DFT results

| crystal | space group | method | net magnetic moment μ [μB/atom] |
|---|---|---|---|
| tetragonal NaLaC₂N₄ | I422 | r²SCAN | 0.00 |